With r2SCAN meta-GGA, we obtain for Ce4N3F in Cmmm a D$_{calc}$ of 7.81 g/cm³, an energy above the lowest-energy combination of other phases of 21 meV atom⁻¹, an energy of cohesion of 5.90 eV/atom and a total DOS at the Fermi energy of 0.69 per eV per atom.
With r2SCAN+rVV10, we obtain for a-In$_{0.93}$Sn$_{0.07}$O$_{1.535}$ (remark: a learned potential made the glass) a material density of 6.913 g/cm³, an E of 115.833 GPa, a cation coordination number (mean) of 5.677, an average bond length d$_{avg}$ of 2.161 Å and an energy of formation of -1.783 eV/atom.
Calculations on GaAl3N4 in Pm with r2SCAN meta-GGA yield a D$_{calc}$ of 4.03 g/cm³, an energy above the lowest-energy combination of other phases of 4 meV atom⁻¹ and an energy of cohesion of 5.48 eV/atom.
With r2SCAN+U, we obtain for Ca1 F6 Th1 in P321, trigonal a D$_{calc}$ of 6.16 g/cm³.
Calculations on amorphous Ta$_2$O$_5$/ZrO$_2$-doped HfO$_2$ (14.9 mol% Ta$_2$O$_5$ and 6.9 mol% ZrO$_2$) with r2SCAN+rVV10 (remark: a learned potential made the glass) yield a material density of 8.661 g/cm³, an E of 140.177 GPa, a cation coordination number (mean) of 6.246, an average bond length d$_{avg}$ of 2.074 Å and an energy of formation of -3.525 eV/atom.
With r2SCAN meta-GGA, we obtain for N8 Nb7 O24 Sr16 Ta1 in Amm2, orthorhombic a D$_{calc}$ of 5.47 g/cm³, an energy above the lowest-energy combination of other phases of 0 meV atom⁻¹ and an energy of cohesion of 6.06 eV/atom.
With r2SCAN+rVV10, we obtain for C$_{10}$H$_{19}$N$_2$O$_4$P in P2$_1$, monoclinic a D$_{calc}$ of 1.38 g/cm³.
Calculations on Ta1 W3 in P4/mmm, tetragonal with r2SCAN meta-GGA yield a D$_{calc}$ of 18.57 g/cm³, a mean nearest-neighbour distance of 2.771 Å, an a-axis lattice constant of 4.524 Å, a c of 3.200 Å and an average nearest-neighbor distance at the 8-coordinate Ta site of 2.771 Å.
Calculations on Ni$_{74}$B$_{20}$Si$_6$ metallic glass with r2SCAN meta-GGA (remark: a learned potential made the glass) yield a material density of 8.12 g/cm³.
Calculations on Hf4 P3 S4 Si9 Ta4 in P4mm, tetragonal with r2SCAN meta-GGA yield a D$_{calc}$ of 8.32 g/cm³, an energy above the lowest-energy combination of other phases of 37 meV atom⁻¹, an energy of cohesion of 5.96 eV/atom and a total DOS at the Fermi energy of 0.17 per eV per atom.
Calculations on Cr4CoAl2B4 in Immm with r2SCAN meta-GGA yield a D$_{calc}$ of 5.91 g/cm³, an energy of cohesion of 5.04 eV/atom and a total DOS at the Fermi energy of 0.339 per eV per atom.
Calculations on Ca1 Cu1 Si2 in Cmcm, orthorhombic with r2SCAN meta-GGA yield a D$_{calc}$ of 3.80 g/cm³.
Calculations on Cu1 La2 Pd2 in C2/m, monoclinic with r2SCAN meta-GGA yield a D$_{calc}$ of 7.893 g/cm³, a mean nearest-neighbour distance of 2.759 Å, an a-axis lattice constant of 11.01 Å, a b-axis length of 4.259 Å, a c of 11.32 Å and an angle β between the conventional lattice vectors a and c of 118.6 °.
Calculations on Cu2 Mo2 O8 Zn1 in R3, rhombohedral with r2SCAN meta-GGA yield a D$_{calc}$ of 4.49 g/cm³ and an energy of cohesion of 4.94 eV/atom.
With r2SCAN+rVV10, we obtain for As3 In4 Sb1 in P$\bar{4}$3m, cubic a D$_{calc}$ of 5.63 g/cm³, an energy above the lowest-energy combination of other phases of 18 meV atom⁻¹, an energy of cohesion of 3.12 eV/atom and a total DOS at the Fermi energy of 0.00 per eV per atom.
Calculations on B19 Br5 F1 N17 O2 Sb4 in P1, triclinic with r2SCAN+rVV10 yield a D$_{calc}$ of 3.39 g/cm³, an energy above the lowest-energy combination of other phases of 25 meV atom⁻¹ and an energy of cohesion of 6.05 eV/atom.
With r2SCAN+rVV10, we obtain for As3 Cr3 La1 in Pnma, orthorhombic a D$_{calc}$ of 6.33 g/cm³, an energy above the lowest-energy combination of other phases of 111 meV atom⁻¹, an energy of cohesion of 4.17 eV/atom and a total DOS at the Fermi energy of 0.35 per eV per atom.
Calculations on Cu1 Sn1 W2 in R$\bar{3}$m, rhombohedral with r2SCAN meta-GGA yield a D$_{calc}$ of 12.89 g/cm³, an energy above the lowest-energy combination of other phases of 92 meV atom⁻¹, an energy of cohesion of 5.68 eV/atom and a total DOS at the Fermi energy of 0.39 per eV per atom.
Calculations on a-Ni$_{73}$P$_{18}$N$_9$ with r2SCAN meta-GGA (remark: a learned potential made the glass) yield a material density of 7.702 g/cm³, a mean number of nearest neighbours of 10.9, an average bond length d$_{avg}$ of 2.430 Å and an energy of formation of -0.197 eV/atom.
Calculations on N3 O6 Rb2 Zr6 in P6$_3$/mcm, hexagonal with r2SCAN meta-GGA yield a D$_{calc}$ of 5.63 g/cm³, an energy above the lowest-energy combination of other phases of 83 meV atom⁻¹, an energy of cohesion of 6.53 eV/atom and a total DOS at the Fermi energy of 0.21 per eV per atom.
With r2SCAN meta-GGA, we obtain for Ge3 Se4 Sn3 Te2 in C2/m, monoclinic a D$_{calc}$ of 5.859 g/cm³, a mean nearest-neighbour distance of 2.835 Å, an a-axis lattice constant of 13.34 Å, a b-axis length of 5.999 Å, a c of 8.481 Å and an angle β between the conventional lattice vectors a and c of 106.9 °.
With r2SCAN+rVV10, we obtain for Ba3SiO in Imma a D$_{calc}$ of 4.99 g/cm³.
With r2SCAN+D3(BJ), we obtain for Re1 S8 Ti1 V2 in Pm, monoclinic a D$_{calc}$ of 4.668 g/cm³, a mean nearest-neighbour distance of 2.352 Å, an a-axis lattice constant of 6.344 Å, a b-axis length of 12.06 Å, a c of 6.356 Å and an angle β between the conventional lattice vectors a and c of 119.9 °.
With r2SCAN+rVV10, we obtain for a-Al$_2$O$_3$-GeO$_2$-ZrO$_2$-La$_2$O$_3$ (25.5 mol% ZrO$_2$, 24.2 mol% Al$_2$O$_3$ and 10.1 mol% La$_2$O$_3$, balance GeO$_2$) (remark: a learned potential made the glass) a material density of 4.61 g/cm³.
With r2SCAN meta-GGA, we obtain for W$_{52}$Zr$_{48}$ metallic glass (remark: a learned potential made the glass) a material density of 11.8 g/cm³.
With r2SCAN+rVV10, we obtain for a-Te$_{36}$S$_{25}$Se$_{25}$Ge$_{14}$ (remark: a learned potential made the glass) a material density of 4.43 g/cm³.
Calculations on amorphous W61Si39 with r2SCAN meta-GGA (remark: a learned potential made the glass) yield a material density of 13.719 g/cm³, a mean number of nearest neighbours of 12.143, an average bond length d$_{avg}$ of 2.770 Å and an energy of formation of 0.122 eV/atom.
Calculations on Cs1 Fe1 O2 in Pna2$_1$, orthorhombic with r2SCAN+U yield a D$_{calc}$ of 4.61 g/cm³ and an energy above the lowest-energy combination of other phases of 92 meV atom⁻¹.
With r2SCAN meta-GGA, we obtain for Cu1 Hf1 In1 Rh1 in F$\bar{4}$3m, cubic a D$_{calc}$ of 11.57 g/cm³, a mean nearest-neighbour distance of 2.778 Å, an a-axis lattice constant of 6.415 Å and an average nearest-neighbor distance at the 8-coordinate Cu site of 2.778 Å.
Calculations on Dy6 Fe1 Sb2 in P$\bar{6}$2m, hexagonal with r2SCAN+rVV10 yield a D$_{calc}$ of 8.87 g/cm³.
With r2SCAN+rVV10, we obtain for Mo1 Se2 Te4 W2 in P3m1, trigonal a D$_{calc}$ of 8.48 g/cm³.
Calculations on P10 Ra1 Si7 in P1, triclinic with r2SCAN meta-GGA yield a D$_{calc}$ of 3.23 g/cm³, an energy above the lowest-energy combination of other phases of -46 meV atom⁻¹ and an energy of cohesion of 4.14 eV/atom.